First-principles data

formula & symmetry & method & complexity factor of the electrons in HSE06 & electron mass in HSE06, in the lightest direction [mₑ] & electron mass in HSE06, in the heaviest direction [mₑ] & least vertical distance from the electrons' band to the next, near its edge, in HSE06 [eV] & assured complexity factor of the electrons in HSE06 & assured density-of-states mass of the electrons in HSE06 [mₑ] \\
\hline
Ag$_{2}$MoO$_{4}$ & Fd$\bar{3}$m & HSE & 0.9 & 1.07 & 1.07 & 0.73 & 0.9 & 1.00 \\
ordered Hg₀.₅Zn₀.₅BeTe₂ & P-4m2 & HSE & 1 & 0.21 & 0.41 & 0.85 & 1 & 0.32 \\